Calculated properties

[r2SCAN] CeIr4B4 (P42/n): conventional cell volume = 233.5 Å³, number of formula units Z = 2
[PET-OMat-S (machine-learned potential)] VSn4 (I-42m, tetragonal): volume of the unit cell = 248.6 Å³, number of atoms in the cell = 10
[rev-vdW-DF2] Pt2Co3Cu3 (C222): unit cell volume = 197.8 Å³, number of atoms in the cell = 16
[r2SCAN] Mo3AlGa2Sb3 (Fmm2): unit cell volume (36 atoms) = 617.5 Å³
[PET-OMat-S (machine-learned potential)] La2PdPtGe2N2 (P-4m2, tetragonal): unit cell volume (Z = 1) = 142.6 Å³, volume per atom = 17.83 Å³
[r2SCAN] Ca2Pt2Al (Fdd2, orthorhombic): volume of the unit cell = 864.0 Å³, number of atoms in the cell = 40, volume per atom = 21.60 Å³
[r²SCAN+rVV10] Bi3SiS6 (P-1): cell volume V (Z = 2) = 502.6 Å³
[r²SCAN+D3] Li3N (P6/mmm, hexagonal): volume of the unit cell = 42.20 Å³, number of atoms in the cell = 4
[r²SCAN+D3(BJ)] RbNa2SbO4 (I-42m, tetragonal): cell volume (16 atoms) = 265.1 Å³
[HSE06] NaBiS2 (R3m, rhombohedral): volume of the conventional unit cell (hexagonal axes) = 292.8 Å³, number of atoms in the cell = 12, volume per atom = 24.40 Å³
[PBEsol] MgTe (F-43m, cubic): conventional cell volume = 267.2 Å³, number of formula units Z = 4, volume per atom = 33.40 Å³
[LDA] CuPbBi (F-43m, cubic): unit cell volume = 289.9 Å³, number of atoms in the cell = 12
[PET-MAD-S 1.6 (machine-learned potential)] CsClF6 (R-3): cell volume V (hexagonal axes, 24 atoms) = 405.2 Å³
[PBEsol] Ba3Sr3As2PBr3 (Cm, monoclinic): volume of the unit cell (24 atoms) = 817.6 Å³
[rev-vdW-DF2] W3MoS8 (Pmm2): volume of the conventional unit cell = 215.4 Å³, number of atoms in the cell = 12
[PET-OMAD-S (machine-learned potential)] WTiO4 (Cmmm, orthorhombic): volume of the unit cell = 128.9 Å³, number of atoms in the cell = 12
[r²SCAN+rVV10] Ag16PtSn7Te16Se8 (Pm, monoclinic): unit cell volume = 1455 Å³, number of atoms in the cell = 48
[r2SCAN] LaIrO5 (P-1, triclinic): cell volume = 206.4 Å³, number of formula units Z = 2, volume per atom = 14.74 Å³
[r²SCAN+rVV10] 1T-HfTe2 (P-3m1, trigonal): cell volume (3 atoms) = 92.58 Å³
[HSE06+D3] Tl2CdSe2 (Ibam, orthorhombic): unit cell volume (Z = 4) = 589.0 Å³
[PW91] GaBP2 (R3m): unit-cell volume (hexagonal axes, Z = 6) = 393.4 Å³, volume per atom = 16.39 Å³
[PET-OMat-S (machine-learned potential)] GdFe2Ge2 (I4/mmm): cell volume = 164.9 Å³, number of atoms in the cell = 10
[PBEsol] Ru2RhAg (P3m1, trigonal): unit cell volume = 56.74 Å³, number of formula units Z = 1
[PBEsol] LaInTe2 (R3m, rhombohedral): unit cell volume (hexagonal axes) = 430.0 Å³, number of formula units Z = 3
[PBEsol] BiInO3 (Pna21): volume of the conventional unit cell = 279.6 Å³, number of formula units Z = 4
[PBEsol] Ga3Al3As2P4 (Cm, monoclinic): unit-cell volume (Z = 2) = 506.2 Å³
[PBEsol] Al5InGa2Sb2As6 (Pm, monoclinic): volume of the unit cell (16 atoms) = 399.5 Å³
[rSCAN] ordered InP0.25As0.75 (Cm, monoclinic): unit cell volume (16 atoms) = 443.9 Å³
[PBE] Pb2TiRuO6 (P4/mmm, tetragonal): volume of the conventional unit cell = 124.8 Å³, number of atoms in the cell = 10
[PBE] omeiite (OsAs2) (Pnnm): volume of the unit cell (Z = 2) = 104.2 Å³
[PBEsol] LiSbF6 (R-3, rhombohedral): unit-cell volume (hexagonal axes) = 316.9 Å³, number of atoms in the cell = 24
[r2SCAN] Li2EuGe (Pmmn, orthorhombic): conventional cell volume (8 atoms) = 176.2 Å³